{"compound": "trigonal Bi2Sn2S5", "space_group": "No. 164", "method": "r²SCAN+rVV10", "formation enthalpy [eV atom⁻¹]": -0.43}
{"compound": "hexagonal yttrium monobismuthide", "space_group": "No. 194", "system": "element: Y", "method": "PBEsol, harmonic", "Y RMS thermal displacement per Cartesian direction at 298 K from PBEsol [Å]": 0.092}
{"compound": "orthorhombic SrPdH(110) surface", "space_group": "No. 63", "method": "DFT (r2SCAN)", "remark": "perhaps lowered by a distortion", "specific surface energy [J m-2]": 0.54}
{"compound": "monoclinic KB2PO6", "space_group": "No. 9", "system": "gap: HSE06, wavelength: 250, thickness: 500", "method": "r²SCAN+rVV10 with independent particles and HSE06's gap, at long wavelengths", "long-wavelength refractive index (IPA)": 1.50, "IPA birefringence Δn(0) in the static limit": 0.036}
{"compound": "cubic dilithium sulfide", "method": "DFT (PBEsol)", "remark": "doubtful", "average κ_L at 300 K [W/mK]": 13.46, "direction-averaged lattice contribution to the thermal conductivity at 300 K with every element isotopically pure [W/mK]": 14.03}
{"compound": "orthorhombic cobalt monosilicide", "space_group": "No. 62", "method": "rSCAN", "remark": "doubtful: it includes the strain energy of another functional's geometry", "formation enthalpy [eV atom⁻¹]": -0.39, "measured": "CoSi (FeSi type, P213): formation enthalpy -24 kcal/mol"}
{"compound": "TiIrSi2", "space_group": "Pmn21", "system": "(100) surface, 5.9 Å film", "method": "DFT (PBEsol)", "work function [eV]": 4.68}
{"compound": "tetragonal neodymium orthovanadate", "system": "metal: Li, role: anode", "method": "DFT (r2SCAN)", "V_avg (vs. Li, lower cutoff 0.05 V) [V]": 0.89, "lithium storage capacity with a lower cutoff voltage of 0.05 V [mAh/g]": 517, "ΔV/V (Li half-cell, discharged to 0.05 V) [%]": 27}
{"compound": "ZnTe", "space_group": "F-43m", "system": "-1% biaxial strain in the (001) plane", "method": "DFT (LDA)", "electron effective mass m* [m₀]": 0.09, "measured": "unstrained ZnTe (F-43m): electron mass 0.12 m_e (average weighted mass)"}
{"compound": "monoclinic LiAgF4", "space_group": "No. 12", "method": "DFT (r2SCAN)", "formation energy with respect to competing phases [meV atom⁻¹]": 10}
{"compound": "monoclinic TaNBr2", "space_group": "No. 11", "method": "hybrid DFT (HSE06)", "formation enthalpy [eV atom⁻¹]": -1.08}
{"compound": "cubic Li2TlIn", "space_group": "No. 225", "method": "DFT (PBEsol)", "ω_ln including spin–orbit interaction [meV]": 7.7, "clean-limit London penetration depth with spin-orbit coupling [nm]": 34, "clean-limit coherence length with SOC [nm]": 337, "superconducting gap variation over the Fermi surface with SOC [%]": 42, "λ_ep⟨(ħω)²⟩ including spin–orbit effects [meV²]": 167}
{"compound": "delafossite CuFeO2", "space_group": "R-3m", "system": "double counting: following, kelvin: 600", "method": "PBEsol+DMFT at 600 K", "magnetic-ion contribution to the states at the poorer edge of the DMFT gap (0 if there is no gap or a wide band sets it) [%]": 15}
{"compound": "LiMgFeF6", "space_group": "Cmm2", "system": "element: Li", "method": "r²SCAN+U", "energy above hull after full Li removal [meV atom⁻¹]": 82}
{"compound": "trigonal In2GaN3", "space_group": "No. 164", "method": "DFT (PBEsol)", "remark": "without LO-TO splitting", "highest Γ-point phonon frequency [1/cm]": 558}
{"compound": "orthorhombic Na3Zn2Bi3", "space_group": "No. 63", "method": "r²SCAN+rVV10", "magnetic moment [μB per atom]": 0.00}
{"compound": "cubic barium difluoride", "space_group": "No. 225", "system": "(111)-plane biaxial strain: -3%", "method": "DFT (PBEsol)", "elastic strain energy [meV atom⁻¹]": 12.19, "mean in-plane stress σ_∥ (positive = tensile) [GPa]": -3.265}
{"compound": "hexagonal dipotassium diselenide", "space_group": "No. 189", "method": "hybrid DFT (HSE06)", "theoretical energy band gap [eV]": 1.68}
{"compound": "cubic Cs2TlSb", "space_group": "No. 225", "method": "hybrid DFT (HSE06)", "theoretical minimum vertical gap between the valence and conduction bands [eV]": 1.03, "mass per unit volume [g/cm³]": 5.38, "formation energy with respect to competing phases [meV atom⁻¹]": 269}
{"compound": "tetragonal Ti3CuAl8", "space_group": "No. 123", "method": "DFT (r2SCAN)", "mean atomic volume [Å³ per atom]": 15.1}
{"compound": "HgZrAs2O6", "space_group": "R-3", "method": "DFT (r2SCAN)", "mass per unit volume [g/cm³]": 4.07, "formation energy with respect to competing phases [meV atom⁻¹]": 127, "E_coh per atom [eV atom⁻¹]": 4.68}
{"compound": "tetragonal InSn2Cl5", "space_group": "No. 140", "method": "DFT (r2SCAN)", "mass per unit volume [g/cm³]": 3.86, "formation energy with respect to competing phases [meV atom⁻¹]": 24, "E_coh per atom [eV atom⁻¹]": 3.03}
{"compound": "monoclinic Cd3Mn2O5", "space_group": "No. 12", "method": "r²SCAN+U", "maximum local magnetic moment [μ_B]": 4.29, "magnetization [T]": 0.00, "energy of the lowest non-ferromagnetic order relative to the ferromagnetic state [meV per magnetic atom]": -17}
{"compound": "trigonal LuPt2Te6", "space_group": "No. 164", "method": "DFT (r2SCAN)", "formation enthalpy [eV atom⁻¹]": -0.70}
{"compound": "MgCu2-type BaRh2", "system": "at the lattice parameters of BaPt2", "method": "LDA (VWN)", "theoretical energy band gap [eV]": 0.00, "measured": "unstrained BaRh2 (C15, Fd-3m): band gap 0 eV (a metal, no gap)"}
{"compound": "monoclinic bismuth orthoniobate", "space_group": "No. 9", "method": "r²SCAN+rVV10", "mass per unit volume [g/cm³]": 7.30, "E_coh per atom [eV atom⁻¹]": 5.79, "measured": "BiNbO4 (phase not stated): density 7.297 g/cm³ (from XRD lattice parameters)"}
{"compound": "tetragonal TiW2Al", "space_group": "No. 123", "method": "AM05", "mean atomic volume [Å³ per atom]": 15.4}
{"compound": "In2GaAlO4", "space_group": "P-3m1", "method": "DFT (PBEsol)", "min. optical phonon freq. at Γ (imag. as negative) [1/cm]": 43.68}
{"compound": "RhAl", "space_group": "P3m1", "method": "DFT (PBE)", "mean atomic volume [Å³ per atom]": 14.8}
{"compound": "cubic LuRu2Sn", "space_group": "No. 225", "method": "DFT (r2SCAN)", "N(E) within ~0.2 eV of E_F [states/eV per atom]": 1.053, "average Fermi velocity [10⁵ m/s]": 2.851}
{"compound": "rhombohedral Fe3VO6", "space_group": "No. 148", "system": "transition: Curie", "method": "r²SCAN+U fit to orders", "θ_CW (fit to energies of magnetic configurations) [K]": -845, "spin-wave bandwidth from exchange constants fitted to magnetic orderings [meV]": 219, "spin-wave stiffness D from energy mapping [meV Å²]": 1131}
{"compound": "Ba3La8CdSe16", "space_group": "P-4", "method": "r²SCAN+rVV10", "remark": "without LO-TO splitting", "highest Γ-point phonon frequency [1/cm]": 178}